Computed values

r2SCAN meta-GGA gives Nb4MoSb4 (I4/m) a mean interband ε2 from 800 to 2500 nm of 37.
r2SCAN meta-GGA predicts that RhDyGe (Pnma, #62) has a mean interband ε2 from 800 to 2500 nm of 28.
r2SCAN meta-GGA predicts that In2Y6CO (Fm-3m, #225) has a mean interband ε2 from 800 to 2500 nm of 9.2.
r2SCAN meta-GGA predicts that OsHfAs (P-62m, #189) has a mean interband ε2 from 800 to 2500 nm of 27.
r2SCAN meta-GGA predicts that GaZn4Rh (C2/c, #15) has a mean interband ε2 from 800 to 2500 nm of 40.
r2SCAN meta-GGA gives Ru3Ho2Ge5 (Ibam, #72) a mean interband ε2 from 800 to 2500 nm of 25.
r²SCAN+rVV10 predicts that Sc2Ca2Sb2P (I4/mmm, #139) has a mean interband ε2 from 800 to 2500 nm of 6.0.
r²SCAN+rVV10 gives BiY6Sb2Se3 (C2/m, #12) a mean interband ε2 from 800 to 2500 nm of 6.4.